r²SCAN predicts that Sr₂Mn₂VF₁₂ in P-1 (remark: another spin order may be lower) has a total spin moment of 11.00 μB per formula unit.
WC gives U₂NiZnSn₂ in P-6m2 (remark: another spin order may be lower) a total spin moment of 4.82 μB per formula unit.
GGA-PBEsol gives Pb3Ti4O12 in R-3 a total spin moment of 0.00 μB per formula unit.
r²SCAN predicts that Ir3S8 in R-3 has a total spin moment of 0.00 μB per formula unit.
r²SCAN predicts that BaSrSn in P4/nmm has a total spin moment of 0.00 μB per formula unit.
r²SCAN predicts that KCu4In4 in I4/m has a total spin moment of 0.00 μB per formula unit.
r²SCAN gives ZrCu₄Si₃ in P4/mmm a total spin moment of 0.00 μB per formula unit.
r²SCAN gives CaLa₃H₁₁ in Pm-3m a total spin moment of 0.00 μB per formula unit.
rVV10 predicts that CrSb3S8 in R-3m has a total spin moment of 1.59 μB per formula unit.
r²SCAN gives Ca₂Mn₂CoAs₃ in Cmcm a total spin moment of 0.00 μB per formula unit.
r²SCAN predicts that Ag₂ZnSiSe₃S in Cm has a total spin moment of 0.00 μB per formula unit.
r²SCAN predicts that rutile-type RhO₂ (remark: the magnetic order is undecided) has a total spin moment of 0.71 μB per formula unit.
r²SCAN gives CaN2 in C2/c a total spin moment of 0.00 μB per formula unit.
r²SCAN gives LiCd4F10 in C2/m a total spin moment of 1.00 μB per formula unit.
r²SCAN gives V2Fe3Ru3 in R3m a total spin moment of 9.65 μB per formula unit.
PBE+U predicts that Na₆Mn₂O₅ in P4₂/mnm has a total spin moment of 0.00 μB per formula unit.
optB88-vdW gives CaGa in Cmcm a total spin moment of 0.00 μB per formula unit.
r²SCAN gives AcMnSi in P6₃/mmc a total spin moment of 0.00 μB per formula unit.
LDA gives Fe₄IrGa₅ in P4/mmm (remark: another spin order may be lower) a total spin moment of 2.04 μB per formula unit.
GGA-PBE predicts that BaFe₃Pb₆ in Cmcm (remark: another spin order may be lower) has a total spin moment of 6.99 μB per formula unit.
r²SCAN gives WMoF₆ in P31c a total spin moment of 0.00 μB per formula unit.
r2SCAN+rVV10 predicts that RuInAs2 in P21/c has a total spin moment of 0.00 μB per formula unit.
WC predicts that Re₃Mn₃In₂C₂ in Pmmm (remark: not the ground state) has a total spin moment of 6.83 μB per formula unit.
WC gives Fe₃Si in Pm-3n a total spin moment of 6.38 μB per formula unit.
HSE gives Pt6Ni5Si in Cmmm (remark: another spin order may be lower) a total spin moment of 6.85 μB per formula unit.
r²SCAN predicts that Ga4GeS4 in Pa-3 has a total spin moment of 0.00 μB per formula unit.
r2SCAN+U predicts that 2H-BaMnO3 in P63/mmc has a total spin moment of 0.00 μB per formula unit.
r2SCAN0 predicts that KFeO2 in Pbca (remark: in its own antiferromagnetic order) has a total spin moment of 0.00 μB per formula unit.
r²SCAN gives ScCu in Cmcm a total spin moment of 0.00 μB per formula unit.
HSE gives H₂FeSeO₅ in C2/c (remark: other calculations of this phase find no net moment) a total spin moment of 4.00 μB per formula unit.
r²SCAN gives YNiHfN₃ in P4/nmm a total spin moment of 0.00 μB per formula unit.
r²SCAN predicts that Nb₂CAs MAX phase has a total spin moment of 0.00 μB per formula unit.